We ran r2SCAN+U on orthorhombic Li5CrF8 (space group Cmmm, No. 65) and found that its unit cell volume (Z = 2) is 273.6 Å³ and its volume per atom is 9.770 Å³.
When monoclinic SrRuO3 (space group C2/c, No. 15) is calculated with DFT-r2SCAN, the unit-cell volume is 557.2 Å³ and the number of atoms in the cell is 40.
When monoclinic GeSi2N4 (space group P21/m, No. 11) is calculated with DFT-PBE, the unit cell volume (14 atoms) is 158.2 Å³ and the volume per atom is 11.30 Å³.
When rhombohedral TlRhSe2 (space group R-3m, No. 166) is calculated with DFT-r2SCAN, the unit cell volume (hexagonal axes, Z = 3) is 274.2 Å³ and the volume per atom is 22.85 Å³.
We ran DFT-PBEsol on orthorhombic Cs2K4IBr5 (space group Cmmm, No. 65) and found that its cell volume is 1001 Å³ and its number of formula units Z is 2.
We ran DFT-r2SCAN on LiAl4O5(OH)3 (space group P21/m) and found that its unit cell volume is 251.2 Å³, its number of formula units Z is 2 and its volume per atom is 7.850 Å³.
When cubic Fe (space group Fm-3m, No. 225) is calculated with DFT-PBEsol, the volume of the conventional unit cell (4 atoms) is 39.39 Å³.
When tetragonal Ba2NiF6 (space group I4/mmm, No. 139) is calculated with r2SCAN+U, the volume of the conventional unit cell (18 atoms) is 268.2 Å³ and the volume per atom is 14.90 Å³.
When cubic Tl2KGaF6 (space group Fm-3m, No. 225) is calculated with DFT-HSE06, the cell volume V (40 atoms) is 704.6 Å³.
When monoclinic Rb3CuZrS4 (space group Cm, No. 8) is calculated with DFT-r2SCAN, the unit-cell volume (18 atoms) is 575.3 Å³ and the volume per atom is 31.96 Å³.
When monoclinic La2SnBr8 (space group C2/m, No. 12) is calculated with r2SCAN+rVV10, the unit cell volume (22 atoms) is 714.3 Å³ and the volume per atom is 32.47 Å³.
We ran DFT-PBEsol on monoclinic ordered Hf1.5Zr1.5PAs (space group Cm, No. 8) and found that its cell volume V is 386.0 Å³ and its number of atoms in the cell is 20.
We ran r2SCAN+D3(BJ) on zinc-blende BP (space group F-43m) and found that its conventional cell volume is 92.37 Å³, its number of formula units Z is 4 and its volume per atom is 11.55 Å³.
We ran PET-MAD-S 1.6 (machine-learned potential) on rhombohedral Hf2Zr2CN3 (space group R-3m, No. 166) and found that its unit cell volume (hexagonal axes, Z = 3) is 291.0 Å³ and its volume per atom is 12.13 Å³.
When monoclinic La2YAlO6 (space group Pm, No. 6) is calculated with SevenNet-l3i5 (machine-learned potential), the unit-cell volume is 172.2 Å³ and the number of formula units Z is 1.
We ran DFT-r2SCAN on tetragonal InAlN2 (space group I-42d, No. 122) and found that its volume of the unit cell is 203.5 Å³ and its number of formula units Z is 4.